Simulation summary

CuAu-ordered Ga2AsSb in P-4m2; GGA-PBE; cell volume V: 108.0 Å³; number of formula units Z: 1
KVSi2O6 in Pnma; r2SCAN+U+rVV10; cell volume V: 568.8 Å³; number of formula units Z: 4
C12H14Br2N2Zn in C2/c; r2SCAN+rVV10; cell volume V: 1352 Å³; number of atoms in the cell: 124
YNiPb in P63/mmc; r²SCAN; cell volume V (6 atoms): 127.8 Å³
ScNi3Si2 in Pmmn; r²SCAN; cell volume V: 468.7 Å³; number of formula units Z: 6
Zr4PdC2 in Cmcm; r²SCAN; cell volume V: 460.6 Å³; number of atoms in the cell: 28; volume per atom: 16.45 Å³
TaV2Pd2 in Fmmm; BEEF-vdW; cell volume V: 307.5 Å³; number of atoms in the cell: 20
ZnGa2PbN4 in Pmm2; GGA-PBEsol; cell volume V: 103.1 Å³; number of formula units Z: 1; volume per atom: 12.89 Å³
GaSn3As5 in P3m1; r2SCAN+rVV10; cell volume V: 1671 Å³; number of atoms in the cell: 72
PdAlO2 in R-3m; r²SCAN; cell volume V (hexagonal axes, Z = 3): 124.3 Å³
ZrCrN2 in P4/mmm; MACE-MPA-0 (machine-learned potential); cell volume V: 42.94 Å³; number of atoms in the cell: 4
Sc4PSb3 in Cmmm; LDA; cell volume V: 354.0 Å³; number of atoms in the cell: 16
FrAlO2 in Fd-3m; r²SCAN; cell volume V: 551.0 Å³; number of formula units Z: 8
Sr2CrTiO6 in Fm-3m; r²SCAN; cell volume V (40 atoms): 462.8 Å³
MnN in P4; r²SCAN; cell volume V (78 atoms): 728.5 Å³; volume per atom: 9.340 Å³
V4OF11 in P1; r2SCAN+U; cell volume V (Z = 2): 401.6 Å³; volume per atom: 12.55 Å³